| Formula | Space group | Method | Resistivity times mean free path along worst axis [×10⁻¹⁶ Ω m²] |
|---|---|---|---|
| CrTh2N3 | Immm | r²SCAN | 292 |
| Fe2Rh5Ir5 | P-1 | r²SCAN | 16.5 |